Formula & Symmetry & Method & Result \\
\hline
AgLaSbO & P4/nmm & r2SCAN meta-GGA & main component V_zz of the EFG tensor at La 9.07 ×10²¹ V/m²; asymmetry parameter η of the La EFG tensor 0.00; magnitude of the La quadrupole coupling constant 45.2 MHz; frequency of the uppermost La NQR line 9.68 MHz; main component V_zz of the EFG tensor at Ag -0.25 ×10²¹ V/m²; asymmetry parameter η of the Ag EFG tensor 0.00 \\
C12H20Cl2CuN4O12 & P-1 & r2SCAN+rVV10 & main component V_zz of the EFG tensor at Cu -9.61 ×10²¹ V/m²; asymmetry parameter η of the Cu EFG tensor 0.04; magnitude of the Cu quadrupole coupling constant 51.1 MHz; frequency of the uppermost Cu NQR line 25.6 MHz; main component V_zz of the EFG tensor at Cl 0.76 ×10²¹ V/m²; asymmetry parameter η of the Cl EFG tensor 0.19 \\